Computed values

Within DFT-r2SCAN, the (001) surface plane of zinc iridium sulfide ZnIr2S4 in Pnma, orthorhombic is found to have a surface energy σ of 0.92 J m-2.

The (0001) surface plane of NiAs-type iron monoantimonide in P63/mmc, hexagonal (a half-occupied layer of Fe termination above Sb) was studied in DFT-r2SCAN, where its surface energy σ equals 1.20 J m-2.

Within r2SCAN+rVV10, the (20-1) surface plane of manganese tantalum telluride MnTa2Te6 in C2/m, monoclinic (Te termination above 2 Te) is found to have a surface energy σ of 0.22 J m-2.

The (100) surface plane of VAl14 intermetallic in P42/mnm, tetragonal was studied in DFT-r2SCAN, where its surface energy σ equals 0.93 J m-2.

The (001) surface plane of cesium zinc phosphide CsZn4P3 in P4/mmm, tetragonal was studied in r2SCAN+rVV10, where its surface energy σ equals 0.42 J m-2.

The (110) surface plane of hafnium oxysulfide in P213, cubic (S termination above HfOS) was studied in DFT-r2SCAN, where its surface energy σ equals 1.01 J m-2.

Within DFT-r2SCAN, the (201) surface plane of trirutile magnesium bismuthate (O termination above Bi, O, O and Mg) is found to have a surface energy σ of 1.03 J m-2.

The (112) surface of SrLaMgTaO6 in P21 was studied in DFT-r2SCAN, where its surface energy σ equals 1.35 J m-2.

Within DFT-r2SCAN, the (001) surface plane of MnAuHg intermetallic in P4/nmm, tetragonal is found to have a surface energy σ of 0.80 J m-2.

Within DFT-r2SCAN, the (100) surface of SrNb8O14 in Pbam (ending in 3 O (out of 4 O) over O (out of 4 O), 4 Nb, SrO6, 4 Nb, 4 O and 4 O) is found to have a surface energy σ of 1.41 J m-2.

Within DFT-r2SCAN, the (130) surface plane of Nb3SiC in Cmcm, orthorhombic is found to have a surface energy σ of 1.95 J m-2.

Within DFT-r2SCAN, the (10-11) surface plane of calcium gallium nitride Ca6GaN5 in P63/mcm, hexagonal (CaN termination above Ca) is found to have a surface energy σ of 1.44 J m-2.

The (10-17) surface plane of molybdenum(III) oxide in R-3c, rhombohedral was studied in DFT-r2SCAN, where its surface energy σ equals 2.44 J m-2.

Within DFT-PBEsol, the (01-15) surface plane of rhombohedral Cu9S5 is found to have a surface energy σ of 0.13 J m-2.

Within DFT-r2SCAN, the (112) surface of CdSbP in P41212 is found to have a surface energy σ of 0.49 J m-2.

Within DFT-HSE06, the (001) surface plane of V3CrMn intermetallic in Cmcm, orthorhombic (8.1 Å film) (remark: doubtful: it includes the strain energy of another functional's geometry) is found to have a surface energy σ of 3.32 J m-2.